## tetragonal Ni2Se [P4/nmm, No. 129]
r²SCAN results
conventional cell volume: 77.64 Å³
number of formula units Z: 2